| compound | space group | functional | remark | result |
|---|---|---|---|---|
| cubic Mg<sub>4</sub>Sb<sub>2</sub>Te | Fd-3m, No. 227 | GGA-PBE | - | volume of the unit cell 1768 Å³; number of atoms in the cell 56 |
| tetragonal ScAsS<sub>4</sub> | I-4, No. 82 | r2SCAN+D3(BJ)-ATM | - | volume of the unit cell 298.3 Å³; number of formula units Z 2 |
| WO3 | P4/nmm | GGA-PBEsol | - | volume of the unit cell (Z = 2) 111.2 Å³ |
| monoclinic Sr<sub>4</sub>Nb<sub>5</sub>O<sub>15</sub> | C2/m, No. 12 | r²SCAN | - | volume of the unit cell 642.7 Å³; number of formula units Z 2; volume per atom 13.39 Å³ |
| cubic Ni<sub>4</sub>TiSnO<sub>8</sub> | F-43m, No. 216 | GGA-PBEsol | not the ground state | volume of the unit cell (56 atoms) 588.3 Å³ |
| hexagonal ZrFe<sub>3</sub> | P6<sub>3</sub>/mmc, No. 194 | r²SCAN | - | volume of the unit cell 114.9 Å³; number of formula units Z 2; volume per atom 14.36 Å³ |
| orthorhombic Li<sub>2</sub>PaBr<sub>6</sub> | Pnnm, No. 58 | r2SCAN+rVV10 | - | volume of the unit cell (Z = 2) 510.3 Å³; volume per atom 28.35 Å³ |
| hexagonal SnGe<sub>2</sub> | P6<sub>2</sub>22, No. 180 | MS1 | - | volume of the unit cell (Z = 3) 189.8 Å³ |
| rhombohedral Ba<sub>2</sub>BiSbO<sub>6</sub> | - | r2SCAN+rVV10 | - | volume of the unit cell (hexagonal axes, 30 atoms) 466.8 Å³; volume per atom 15.56 Å³ |
| monoclinic ordered NbAs<sub>0.25</sub>P<sub>0.75</sub> | Cm, No. 8 | r²SCAN | - | volume of the unit cell (16 atoms) 261.8 Å³ |
| tetragonal TaAs | I4<sub>1</sub>md, No. 109 | LDA | - | volume of the unit cell (8 atoms) 134.0 Å³ |
| tetragonal Au<sub>3</sub>PS<sub>4</sub> | I-42m, No. 121 | LDA | - | volume of the unit cell (Z = 2) 321.2 Å³; volume per atom 20.07 Å³ |
| gahnite (ZnAl<sub>2</sub>O<sub>4</sub>) | - | GGA-PBEsol | - | volume of the unit cell (Z = 8) 531.0 Å³ |
| cubic Pt<sub>9</sub>As<sub>8</sub> | Fm-3m, No. 225 | r2SCAN+rVV10 | - | volume of the unit cell (68 atoms) 1325 Å³ |
| TiV2NbSi4 | Pmm2 | r²SCAN | - | volume of the unit cell 113.3 Å³; number of formula units Z 1; volume per atom 14.16 Å³ |
| monoclinic CsRbI<sub>2</sub>O<sub>6</sub> | Pm, No. 6 | r²SCAN | - | volume of the unit cell 195.3 Å³; number of atoms in the cell 10 |
| perovskite CdSnO<sub>3</sub> | - | MACE-MPA-0 (machine-learned potential) | - | volume of the unit cell (Z = 4) 251.0 Å³ |
| triclinic MgCdHgSeTe<sub>2</sub> | P1, No. 1 | SCAN+rVV10 | - | volume of the unit cell (Z = 1) 189.0 Å³ |
| tetragonal TaMo<sub>7</sub>Ge<sub>4</sub>Si<sub>12</sub> | P4/mmm, No. 123 | r²SCAN | - | volume of the unit cell 344.6 Å³; number of formula units Z 1 |
| tetragonal ordered In<sub>0.5</sub>Al<sub>0.5</sub>P | P-4m2, No. 115 | GFN1-xTB (tight binding) | - | volume of the unit cell (8 atoms) 190.6 Å³; volume per atom 23.83 Å³ |
| trigonal PaO<sub>2</sub>F | P-3m1, No. 164 | r2SCAN+rVV10 | - | volume of the unit cell 112.6 Å³; number of atoms in the cell 8 |
| rhombohedral Sb | R-3m, No. 166 | PET-OMAD-S (machine-learned potential) | - | volume of the unit cell (hexagonal axes, 6 atoms) 178.6 Å³ |
| tetragonal La<sub>2</sub>HfN<sub>3</sub> | P4/nmm, No. 129 | r²SCAN | - | volume of the unit cell 207.1 Å³; number of formula units Z 2 |
| tetragonal Ag<sub>2</sub>InBSe<sub>4</sub> | I-4, No. 82 | r²SCAN | - | volume of the unit cell 375.5 Å³; number of formula units Z 2; volume per atom 23.47 Å³ |